{"formula": "rhombohedral MoV2TaO6", "sg": "R3", "xc": "r2SCAN+U", "Pugh's ratio B/G": 2.31, "compressional wave velocity [km/s]": 6.46, "shear sound velocity [km/s]": 3.38, "mean acoustic wave velocity [km/s]": 3.78, "T_Debye [K]": 502, "theoretical minimum κL [W/m-K]": 1.5}
{"formula": "BaZn2In2", "sg": "I4/mmm", "xc": "DFT-r2SCAN", "remark": "metallic, and in good metals electrons carry most of the heat", "Pugh's ratio B/G": 1.50, "compressional wave velocity [km/s]": 3.69, "shear sound velocity [km/s]": 2.19, "mean acoustic wave velocity [km/s]": 2.43, "T_Debye [K]": 246, "theoretical minimum κL [W/m-K]": 0.52}